1. fluorite-type LaH2 in Fm-3m: B3LYP magnetic moment 0.00 μB per formula unit
2. As7 P1 Sn6 in C2, monoclinic: r²SCAN+rVV10 magnetic moment 0.00 μB per formula unit
3. O8 Sr3 V2 in R-3, rhombohedral: r²SCAN magnetic moment 0.00 μB per formula unit
4. B2 Be3 N2 O3 in R3m, rhombohedral: r²SCAN magnetic moment 0.00 μB per formula unit
5. Cs1 S6 Th2 in Imm2, orthorhombic: r²SCAN+rVV10 magnetic moment 0.00 μB per formula unit
6. Mo1 O6 Sr2 V1 in Cmmm, orthorhombic: r²SCAN+U magnetic moment 0.00 μB per formula unit
7. Ga1 Mn1 Pd2 in Fm-3m, cubic: r²SCAN (remark: another spin order may be lower) magnetic moment 4.36 μB per formula unit
8. Al2 Br8 Fe1 in C2/m, monoclinic: r²SCAN+U+rVV10 magnetic moment 0.00 μB per formula unit